Simulation summary

InAgCs2Br5Cl in I4mm | GGA-PBEsol | unit-cell volume: 635.0 Å³ | number of formula units Z: 2
SrPtSn2 in P21/m | r²SCAN | unit-cell volume (Z = 2): 210.1 Å³
Ag4Zn in Immm | r²SCAN | unit-cell volume: 166.5 Å³ | number of atoms in the cell: 10
WSnO5 in Pm | GGA-PBEsol | unit-cell volume: 95.01 Å³ | number of formula units Z: 1
Cd3MgS4 in Pmm2 | LDA | unit-cell volume: 191.2 Å³ | number of formula units Z: 1 | volume per atom: 23.90 Å³
Heusler InNi2Mg | optB88-vdW | unit-cell volume: 234.6 Å³ | number of atoms in the cell: 16
InZn3 in I4/mmm | r²SCAN | unit-cell volume (Z = 4): 274.0 Å³ | volume per atom: 17.13 Å³
Rh2BaGeAs in Fmm2 | PET-OMAD-S (machine-learned potential) | unit-cell volume: 415.9 Å³ | number of atoms in the cell: 20 | volume per atom: 20.80 Å³